DFT results

VCr₂Mn₃ (P4/mmm) by r2SCAN (remark: metallic, and in good metals electrons carry most of the heat) → bulk modulus divided by modulus of rigidity 1.16, longitudinal elastic wave velocity (v_l) 5.57 km s⁻¹, shear wave velocity 3.52 km s⁻¹, mean acoustic wave velocity 3.88 km s⁻¹, T_Debye 480 K, lower limit of lattice thermal conductivity 1.2 W/m·K
low quartz (SiO₂), Pt atom occupying a Si lattice site, under the most favorable growth conditions for the defect by r2SCAN with HSE06 band edges → formation energy with the Fermi level at midgap 4.43 eV
Sc4Ru7Ge6 (Im-3m) by r2SCAN → colour parameter L* 77, color coordinate a* 0.00, colour coordinate b* 1, C*_ab 1
NaBa₄Sb₃O₁₂ (Im3̄m), Sb-on-Na antisite by HSE06 → transition level ε(2+/4+) measured from the VBM 1.66 eV, transition level ε(2+/4+) measured down from the CBM 1.93 eV
Ni2GaAlS5 (R3m) by r2SCAN+rVV10 → atomic volume 18.1 Å³ per atom
CsLaCdO₃ (P2₁/m) by r2SCAN → average net Bader charge per Cs atom 0.82 e, average net Bader charge per La atom 2.08 e, average net Bader charge per Cd atom 1.10 e, average net Bader charge per O atom -1.33 e
ZrCuGeP (P4/nmm) by r2SCAN → ρλ along the worst axis 77.1 ×10⁻¹⁶ Ω m²
CaTeF₆ (C2/m) by r2SCAN (remark: doubtful: two programs disagree under PBEsol) → atomic volume 19.0 Å³ per atom